Simulation summary

Task: estimate the DFT (r2SCAN) result for L12 CoNi3 (Pm-3m).
Answer: states at the Fermi level per eV per atom of its element (Co 3d) 1.77 and states at the Fermi level per eV per atom of its element (Ni 3d) 0.97

Task: estimate the DFT (r2SCAN) result for La2Pd3AgSb4 (P-4m2).
Answer: interband ε2 (3 eV) 11 and interband ε2 (5 eV) 8.0

Task: estimate the SevenNet-l3i5 (machine-learned potential) result for BaPbSn2O6 (R32).
Answer: energy of formation -1.78 eV/atom

Task: estimate the DFT (r2SCAN) result for the (0 1 1) surface of Cu2ZrF8 (I222) (F termination above CuF).
Answer: moment within spheres of topmost atoms (Cu) 0.74 μB

Q: What does r2SCAN+rVV10 give for MgTeO3·6H2O (R3)?
A: The elastic constant (C15) is -2.4 GPa.

Experiment gives SrY2O4 (Pnma) a density of 5.28 g/cm³ (ceramic, 298 K, bulk density of sintered sample, 98.8% dense).
Task: estimate the DFT (r2SCAN) result for strontium yttrate (SrY2O4) (Pnma).
Answer: energy above hull 0.0 meV/atom, cohesive energy 6.68 eV/atom and density 5.35 g/cm³

Task: estimate the r2SCAN+rVV10 result for BaZnIn (C2/m).
Answer: elongation of the equilibrium shape 1.31, flatness of the equilibrium shape 1.05, share of the equilibrium shape on its main form of face 29 %, mean surface energy of the equilibrium shape 0.61 J/m², formation energy of a 5 nm particle -0.272 eV per atom and sphericity of the equilibrium shape 0.90

Task: estimate the DFT (r2SCAN) result for Ni2Cu (Cmcm).
Answer: net moment 0.40 μB/atom

Q: What does DFT (r2SCAN) give for Pb(HF2)2 (Fddd)?
A: The electrons per atom (filled shells, F 2p) is 5.6 and the band centre from the valence band top (filled shells, F 2p) is -2.92 eV.

Q: What does DFT (r2SCAN) give for TiTaMoAl (P4mm)?
A: The volume is 16.4 Å³/atom.

Task: estimate the DFT (r2SCAN) result for γ-Ni2Zn11.
Answer: reflectance (450 nm) 63 %, reflectance (550 nm) 66 %, reflectance (633 nm) 68 % and reflectance (650 nm) 67 %

Task: estimate the DFT (r2SCAN) result for TiVCo (Amm2).
Answer: energy of formation -0.18 eV/atom

Task: estimate the DFT (r2SCAN) result for Ta2NbC2Si (I4mm) (on the lattice of Ta2VC2Si).
Answer: resistivity times mean free path, ρλ (along c) 651.8 10⁻¹⁶ Ω m²

Q: What does DFT (r2SCAN) give for Sr2Cu4GaSn3 (P-4m2)?
A: The wavelength (dip in reflectance) is 470 nm and the reflectance (dip in reflectance) is 36 %.

Task: estimate the r2SCAN+rVV10 result for KNaAuP (P21/m).
Answer: energy above hull 23 meV/atom, cohesive energy 2.89 eV/atom, density 4.97 g/cm³ and formation energy with spin-orbit coupling -0.536 eV/atom

Task: estimate the r2SCAN+D3(BJ) result for aluminum incorporated on the tin sublattice (Al_{Sn}) in SnSe5 (C2/m) (1 in 6).
Answer: lattice constant a 12.37 Å, lattice constant b 3.770 Å, lattice constant c 6.441 Å, mean distance from the doped site to its 6 nearest neighbours 2.563 Å and change in volume per atom -2.275 %